HoTaO4 (C2/c), Co on Ta's site / r2SCAN with HSE06 band edges (remark: 4f levels left out) / charge-state transition level (1-/0) referenced to the VBM: 1.35 eV / charge-state transition level (1-/0) under the CBM: 4.36 eV
hauerite (MnS2) (Pa-3) / HSE06 hybrid DFT / optical permittivity ε_opt: 6.67 / refractive index (RI): 2.58 / linear birefringence: 0.000 / optical reflectivity at photon energies below Eg: 0.195 / electronic polarisability: 8.67 Å³ per formula unit; vs lab value: electronic permittivity = 6.139 (hauerite, pyrite type, infrared spectrum), refractive index = 2.69 (hauerite, single crystal, at 671 nm, lithium light)
MgZn12 (I4/mmm) / r2SCAN meta-GGA / ε2 at 3 eV excluding the intraband (Drude) term: 11 / ε2 at 5 eV excluding the intraband (Drude) term: 2.0
Y2MnS4 (Cmc2_1) / r2SCAN shifted to the HSE06 gap / long-wavelength limit of the optical refractive index n∞: 2.50 / optical permittivity ε_opt: 6.23 / n at 589 nm: 2.65 / birefringence in the long-wavelength limit: 0.068 / optical birefringence at 589 nm: 0.085 / absorption threshold for vertical transitions at α = 1 μm⁻¹: 2.63 eV
AlAs/AlP0.75Sb0.25 on GaAs(001) / HSE06 with spin–orbit coupling / valence band lineup (AlAs measured from AlP0.75Sb0.25): -0.224 eV / calculated band gap of AlAs: 1.971 eV / calculated band gap of AlP0.75Sb0.25: 1.504 eV
KSr2LaTe4 (P2/m) / r2SCAN+rVV10 / enthalpy of formation: -1.8 eV atom⁻¹
LaRhCd3 (Pnma), spin-orbit: if heavy / r2SCAN with the coupling to phonons / electronic heat capacity coefficient calculated with r2SCAN, after any correction for spin-orbit interaction: 10.89 mJ/(mol K²)
Al15SiP12As4 (Imm2) / WC (remark: doubtful) / maximum atom-resolved spin moment: 0.045 μ_B
Ba2AuP (Cmcm) / phonons at Γ and the response to a field (r2SCAN+rVV10) / DC dielectric constant specified in the AMSET settings: 30.3 / effective polar-optical-phonon (POP) energy: 26 meV
amorphous Sb38Ge32Se30 / r2SCAN with HSE06's shift (remark: a learned potential made the glass) / refractive index n at λ = 1550 nm: 4.893
I4/mmm Sr2ZnN2(001) on Fm-3m PbSe(100) / r2SCAN+rVV10 / W_sep: 0.69 J m⁻² / minimum interfacial distance: 2.40 angstrom / potential step due to the interface dipole: -2.00 eV
Fm-3m CaSe(100) on P-3m1 Ba5Ta4O15(0001) / r2SCAN+rVV10 / W_sep: 0.47 J m⁻² / minimum interfacial distance: 2.27 angstrom / potential step due to the interface dipole: 1.71 eV